DFT results

| formula | symmetry | case | functional | remark | result |
|---|---|---|---|---|---|
| TaNiAs | Pnma | (210) surface | the study of adsorption in HSE06+D4 (starting from r2SCAN's structures) | - | HSE06-D4 Ead of H -0.91 eV |
| SnP2Se3S3 | R3, No. 146 | conduction electrons | HSE06 + SOC | - | maximum PF/τ at 300 K 11 ×10¹⁰ W/(m K² s); maximum PF/τ at 600 K 22 ×10¹⁰ W/(m K² s); maximum PF/τ at 900 K 27 ×10¹⁰ W/(m K² s) |
| CaPtSiGe2 | I4mm, No. 107 | - | DFT (PBEsol) | - | resistivity ρ at 300 K 20.8 μΩ·cm |
| diamond-cubic Ge | - | ruthenium in an interstitial position | r2SCAN with HSE06 band edges | further charges may be stable | reorganisation energy λ for hole capture by a centre of charge -1 0.21 eV; emission linewidth at 300 K for hole capture by the -1 charge state 0.25 eV |
| Zn4SeS2Te | I-4, No. 82 | +1% (100) biaxial strain | HISS | - | calculated electronic band gap 2.98 eV |
| BaSrAl | Cmcm | - | r2SCAN meta-GGA | - | magnetization M 0.18 Bohr magnetons per atom |
| C49 ZrSi2 (001) grown on zircon-type ZrSiO4 (110) | - | - | r2SCAN+rVV10 | this method failed a lab check: work of separation | W_sep 0.981 J m⁻² |
| PtBe2B2 | Aea2 | - | r2SCAN meta-GGA | - | enthalpy of formation -0.17 eV/atom |
| Ti-Cu-Al compound Ti5CuAl4 | P4/mmm, No. 123 | - | r2SCAN meta-GGA | - | elastic stiffness c33 183.0 GPa; elastic stiffness c44 114.9 GPa; Hill-averaged Poisson ratio 0.256; longitudinal sound speed in the polycrystalline material 7.102 km/s; transverse wave speed cT in a polycrystalline solid 4.066 km/s; Debye temperature from elastic constants 537.8 K |
| zinc gallium aluminum selenide ZnGaAlSe4 | I-4, No. 82 | - | r2SCAN meta-GGA | - | phonon cut-off frequency ν_max 395 cm-1; ωLO,max at Γ 395 cm-1; first moment of the normalized phonon density of states 177 cm-1; Debye temperature θD from the average phonon frequency 340 K; largest phonon band gap 76 cm-1; vibrational energy at 0 K 33.0 meV/atom |
| barium zirconium vanadium oxide Ba4ZrV3O12 | C2, No. 5 | - | r2SCAN+U | - | energy above the convex hull 44 meV/atom; density 5.94 g/cm^3 |
| titanium molybdenum germanide Ti2MoGe2 | P4/mbm, No. 127 | - | r2SCAN meta-GGA | - | average volume per atom 15.6 Å3/atom |